DFT results

We ran r²SCAN on jacutingaite (HgPt2Se3) and found that its states at Fermi level with spin-orbit coupling is 0.12 per eV per atom. When trigonal lithium ytterbium copper phosphide (LiYbCu2P2) [P-3m1] is calculated with r²SCAN, the states at Fermi level with spin-orbit coupling is 0.98 per eV per atom. When monoclinic Ca8Rh2Au intermetallic [Cm] is calculated with r²SCAN, the states at Fermi level with spin-orbit coupling is 0.51 per eV per atom. When La2Pt2Sn [P4/mbm] is calculated with r²SCAN, the states at Fermi level with spin-orbit coupling is 0.50 per eV per atom. When rhombohedral Sc4PtCu2Ag intermetallic [R-3m] is calculated with r²SCAN, the states at Fermi level with spin-orbit coupling is 0.62 per eV per atom. We ran r²SCAN on hexagonal Hf6CrAl2 intermetallic [P-62m] and found that its states at Fermi level with spin-orbit coupling is 0.77 per eV per atom and its cohesive energy with spin-orbit coupling is 5.38 eV/atom. When Pt7BiSb2 [I4/mmm] is calculated with r²SCAN, the states at Fermi level with spin-orbit coupling is 0.32 per eV per atom. We ran r2SCAN+rVV10 on Pb2Sn3Se6 [C2/m] and found that its states at Fermi level with spin-orbit coupling is 0.15 per eV per atom. We ran r²SCAN on LiPtBe4 [F-43m] and found that its states at Fermi level with spin-orbit coupling is 0.30 per eV per atom and its cohesive energy with spin-orbit coupling is 4.10 eV/atom. When tetragonal BaIr2Sn2 intermetallic [P4/nmm] is calculated with r²SCAN, the states at Fermi level with spin-orbit coupling is 0.55 per eV per atom. When Rh2AgSn4 [R-3m] is calculated with r²SCAN, the states at Fermi level with spin-orbit coupling is 0.38 per eV per atom. We ran r2SCAN+rVV10 on orthorhombic lanthanum cobalt antimonide (La5CoSb2) [Pbam] and found that its states at Fermi level with spin-orbit coupling is 0.73 per eV per atom. When Mn8Sn2B3 [Pmmn] is calculated with r²SCAN, the states at Fermi level with spin-orbit coupling is 0.41 per eV per atom. We ran r²SCAN on monoclinic europium rhenium oxide (Eu3Re2O10) [C2/m] and found that its states at Fermi level with spin-orbit coupling is 0.85 per eV per atom. When LaIr6Si4 [P-6m2] is calculated with r²SCAN, the states at Fermi level with spin-orbit coupling is 0.30 per eV per atom and the cohesive energy with spin-orbit coupling is 6.39 eV/atom. We ran r²SCAN on monoclinic Mg16PtZn12 intermetallic [Cm] and found that its states at Fermi level with spin-orbit coupling is 0.29 per eV per atom and its cohesive energy with spin-orbit coupling is 1.87 eV/atom.